Compound & Symmetry & Case & Functional & Result \\
\hline
Ba2TaO4 & I4/mmm & - & r2SCAN+rVV10 & bulk modulus B 39 GPa \\
RbCdZrF7 & Cmcm & electrons & r2SCAN with spin–orbit coupling & Seebeck coefficient at 300 K and a carrier concentration of 1e+18 cm⁻³ -432 uV/K; Seebeck coefficient at 300 K and a carrier concentration of 1e+19 cm⁻³ -239 uV/K; Seebeck coefficient at 300 K and a carrier concentration of 1e+20 cm⁻³ -84 uV/K \\
Cs3TaTe4 & Pnma, No. 62 & - & hybrid DFT (HSE06) & calculated minimum vertical gap between the valence and conduction bands 2.38 eV; calculated band gap with SOC 2.28 eV \\
RbLiMgO2 & C2/m, No. 12 & - & DFT (r2SCAN) & V/N 13.9 Å³ per atom \\